{"compound": "ZrTaSnS6", "space_group": "P3m1", "system": "at 1 GPa", "method": "rVV10", "V/N [Å³ per atom]": 21.6}
{"compound": "PtSiP", "space_group": "Pbca", "method": "r2SCAN meta-GGA", "energy above hull (E_hull) [meV atom⁻¹]": 35, "atomisation energy per atom [eV atom⁻¹]": 5.19, "ρ_calc [g/cm3]": 8.81, "ΔEf with SOC [eV atom⁻¹]": -0.608}
{"compound": "(H3O)C2O2Cl3·5H2O", "space_group": "P-1", "method": "r2SCAN+rVV10", "first-neighbor distance r(H–O) [Å]": 0.98, "first-neighbor distance r(C–O) [Å]": 1.24, "dNN(C–C) [Å]": 1.57, "first-neighbor distance r(C–Cl) [Å]": 1.77}
{"compound": "PdSi3P2", "space_group": "P1", "system": "hole transport", "method": "HSE06 + SOC", "(PF/τ)_max (300 K) [×10¹⁰ W/(m K² s)]": 13, "(PF/τ)_max (600 K) [×10¹⁰ W/(m K² s)]": 32, "(PF/τ)_max (900 K) [×10¹⁰ W/(m K² s)]": 53}
{"compound": "amorphous Si0.7Ba0.3O1.7 on GaN", "method": "r2SCAN with hybrid band edges", "remark": "a learned potential made the glass; this method failed a lab check: barrier for electrons", "conduction-band offset ΔEc (barrier for electrons) [eV]": 2.881}
{"compound": "RbErO2(0001) [R-3m] covered by neodymium(0001) [P63/mmc]", "method": "r2SCAN+rVV10", "remark": "this method failed a lab check: work of separation", "work of separation W_sep [J/m^2]": 0.238}
{"compound": "PdCu14Ge", "space_group": "Amm2", "method": "r2SCAN meta-GGA", "dNN(Cu–Cu) [Å]": 2.50, "first-neighbor distance r(Pd–Ge) [Å]": 2.54}
{"compound": "Ca5SnS6", "space_group": "C2/m", "system": "hole transport", "method": "r2SCAN + SOC", "thermoelectric power (TEP) at 600 K with doping of 1e+18 per cubic centimetre [μV/K]": 749, "thermoelectric power (TEP) at 600 K with doping of 1e+19 per cubic centimetre [μV/K]": 551, "thermoelectric power (TEP) at 600 K with doping of 1e+20 per cubic centimetre [μV/K]": 352, "thermoelectric power (TEP) at 600 K with doping of 1e+21 per cubic centimetre [μV/K]": 152}
{"compound": "strontium metavanadate (001) [Pnma] on a germanium(110) [Fd-3m] substrate", "method": "r2SCAN+rVV10 with HSE06 band edges", "barrier height for holes going from SrV2O6 to Ge [eV]": -3.98, "barrier height for electrons going from Ge to SrV2O6 [eV]": -0.447}
{"compound": "TaNb2Ge2", "space_group": "P4/mbm", "method": "TM", "remark": "doubtful: it includes the strain energy of another functional's geometry", "heat of formation [eV atom⁻¹]": -0.56}
{"compound": "PNO2F6", "space_group": "C2/m", "system": "-1% biaxial strain in the (001) plane", "method": "rev-vdW-DF2", "calculated band gap [eV]": 3.28}
{"compound": "Au3Zn7", "space_group": "C2/m", "method": "r2SCAN meta-GGA", "5d orbital population per Au atom (occupied states)": 9.8, "DOS-weighted average of E − EF over occupied Au 5d states [eV]": -5.50, "3d orbital population per Zn atom (occupied states)": 10, "DOS-weighted average of E − EF over occupied Zn 3d states [eV]": -8.05}